* BaGdCl5 (space group C2/c), at 300 K: r²SCAN+rVV10 κL along a in a single 100 nm grain 0.93 W/mK, b-axis κph within one 100 nm crystallite 0.60 W/mK, κL ∥ c (within one 100 nm grain) 0.90 W/mK
* Na3Lu(PO4)2 (space group Pnnm): r²SCAN0 (remark: without LO-TO splitting) highest phonon wavenumber at q = 0 (without LO–TO splitting) 1226 1/cm
* ordered SrMnSn0.75Ge0.25 (space group I4mm): DFT-LDA (remark: not the ground state) calculated band-gap energy 0.00 eV
* Ca3Rh4Sb4 (space group Immm): r²SCAN real part of the dielectric constant at a wavelength of 633 nm 3.1, imaginary permittivity ε″ at 633 nm 14
* ZnAs2F12 (space group P-1), at 1.5 GPa: HSE06+BSE Eb (lowest direct exciton) 2.521 eV, excitation energy of the lowest-lying bright excitonic state 5.279 eV, refractive index at 589 nm including excitonic effects 1.566
* CsK2AuO (space group P4/mmm): r²SCAN+SOC spin-orbit-induced spin splitting in the valence band 0.00 meV, spin-splitting coefficient αVB 0.00 eV Å, conduction-band spin splitting Δc 0.00 meV, spin-splitting coefficient αCB 0.00 eV Å
* TaN (space group P-62m): r²SCAN root-mean-square displacement of Ta along one axis at 298 K 0.042 angstrom, root-mean-square displacement of N along one axis at 298 K 0.054 angstrom
* YCrO4F (space group C2/m), n-type conduction: r²SCAN+SOC S (900 K, doping 1e+18 cm⁻³) -769 μV K⁻¹, S (900 K, doping 1e+19 cm⁻³) -571 μV K⁻¹, S (900 K, doping 1e+20 cm⁻³) -374 μV K⁻¹, S (900 K, doping 1e+21 cm⁻³) -189 μV K⁻¹
* Lu2Cu(SO4)2(TeO3)2 (space group P-1): r²SCAN Pugh ratio (K/G) 1.83, P-wave velocity VP 4.00 km s⁻¹, transverse acoustic velocity 2.25 km s⁻¹, average sound speed v_avg 2.50 km s⁻¹, Debye characteristic temperature 309 K, minimum lattice thermal conductivity 0.81 W/mK
* Y12Co6Ge (space group Im-3): r²SCAN saturation magnetisation μ_0M_s 0.013 T, spin polarization of the density of states at the Fermi level 5 %
* half-Heusler TaPtGa, silicon incorporated on the gallium sublattice, defect formation energy minimized over growth conditions: r²SCAN with HSE06 band edges (remark: further charges may be stable) formation energy with the Fermi level at midgap 0.16 eV
* V2NiCu (space group Pm): r²SCAN calculated band-gap energy 0.00 eV
* crystalline Ta3MoN4 deposited on a-HfO2: r²SCAN with HSE06 band edges (remark: a learned potential made the glass; doubtful) p-type Schottky barrier 3.384 eV
* ordered BaHf0.25Ti0.75O3(110) (space group I4mm), terminated by half a plane of O, with Ba2Ti2O2 beneath, from the bulk band edges: r²SCAN surface IP 6.07 eV
* CaYAl (space group P63/mmc): r²SCAN plasma frequency ωp 1.60 eV, Fermi velocity vF (rms) 3.54 ×10⁵ m/s, ρ0λ product 73.2 ×10⁻¹⁶ Ω m², smallest intraband plasma frequency 1.41 eV, max. plasma freq. 1.93 eV, ρλ along the most favorable axis 51.3 ×10⁻¹⁶ Ω m²
* SrMgZn2 (space group P63/mmc): r²SCAN L* 79, CIE a* 8, CIE b* 1, CIELAB chroma 8
* CsScMo2O8 (space group P-3m1), Mg on Sc's site, in the growth that favours it most: r²SCAN with HSE06 band edges (remark: further charges may be stable) defect formation energy ΔHD,q (q = +1, EF = EV) 2.25 eV, defect formation energy ΔHD,q (q = 0, EF = EV) 1.81 eV, defect formation energy ΔHD,q (q = -1, EF = EV) 3.22 eV
* Tm2H4S (space group R-3m): HSE (remark: 4f levels left out) calculated direct gap Eg^dir 2.10 eV
* Rb2Cd2InCl7 (space group I4/mmm): r²SCAN+rVV10 electric field gradient Vzz at In 0.177 ×10²¹ V/m², indium electric field gradient (EFG) asymmetry parameter 0.00, In NQCC (absolute value) 3.30 MHz, highest In NQR frequency 0.549 MHz
* MgC2 (space group P42/mnm), biaxial ε∥ = -0.75%, (110) plane: r²SCAN CBM effective mass 0.42 mₑ
* ordered Hf0.5Zr0.5O2 (space group P-1), aluminum incorporated on the zirconium sublattice: DD-RSH-CAM (+1/-1) CTL above the VBM 2.03 eV, (+1/-1) CTL below the CBM 4.48 eV
* Cs2H2Te (space group C2/c): r²SCAN+rVV10 average Bader volume of Cs 42.5 Å3, average Bader volume of H 11.2 Å3, average Bader volume of Te 63.9 Å3
* Y2CrZnC (space group P4/mmm): r²SCAN+SOC magnetocrystalline anisotropy K -0.28 MJ/m³, magnetocrystalline anisotropy energy -0.17 meV per magnetic atom, total spin magnetisation (μ₀M_spin) 0.29 T
* interface of Al0.875Ga0.125As0.3125Sb0.6875 with GaSb0.4375As0.5625, coherently strained to (001)-oriented InP: HSE06+SOC ΔEc (GaSb0.4375As0.5625 relative to Al0.875Ga0.125As0.3125Sb0.6875) -0.480 eV, ΔEv (Al0.875Ga0.125As0.3125Sb0.6875 relative to GaSb0.4375As0.5625) -0.147 eV, calculated Eg(Al0.875Ga0.125As0.3125Sb0.6875) 1.318 eV, calculated Eg(GaAs0.5625Sb0.4375) 0.690 eV
* InAlAs2 (110) contacted by Ta5B6: r²SCAN specific interfacial energy 2.08 J/m^2
* SrZn2SnSi (space group I4mm), at the lattice parameters of SrZn2GaSi: GGA-PBEsol electronic density of states near the Fermi level (within about 0.2 eV) 0.298 states/eV per atom, intraband plasma frequency ωp (isotropic average) 4.236 eV, Drude ħω_p (ab-plane component) 4.575 eV, c-axis Drude plasma frequency 3.460 eV, orientation-averaged ρλ product 21.82 10⁻¹⁶ Ω m², basal-plane ρλ 19.97 10⁻¹⁶ Ω m²
* AgAuSn2 (space group R3m): r²SCAN DOS(EF) (with SOC) 0.37 per eV per atom
* Sr5CaTe6 (space group C2/m), n-type conduction: r²SCAN+SOC S (600 K, doping 1e+18 cm⁻³) -572 μV K⁻¹, S (600 K, doping 1e+19 cm⁻³) -375 μV K⁻¹, S (600 K, doping 1e+20 cm⁻³) -187 μV K⁻¹, S (600 K, doping 1e+21 cm⁻³) -53 μV K⁻¹
* NbSeS (space group R3m): r²SCAN+rVV10 shifted to the HSE06 gap calculated E_onset − Eg 0.09 eV, optical absorption edge at 10 μm⁻¹ (direct transitions only) 0.73 eV, coefficient of direct absorption for 589 nm light 12 per μm, ideal solar cell efficiency for a 0.5 μm thick absorber with direct absorption only 18.8 %
* La2Ir5Zn5 (space group Pmmm): r²SCAN La-5d N(EF) per eV per La atom 0.60, La-4f N(EF) per eV per La atom 0.068, Ir-5d N(EF) per eV per Ir atom 0.71, Zn-3d N(EF) per eV per Zn atom 0.023
* IrSn2 (space group Fm-3m): r²SCAN ε2^inter(3 eV) 12, ε2^inter(5 eV) 10
* SiCl4 (space group P21/c): r²SCAN+rVV10 C11 14.8 GPa, C12 5.0 GPa, C13 3.4 GPa, C22 14.0 GPa, C23 5.2 GPa, C33 14.6 GPa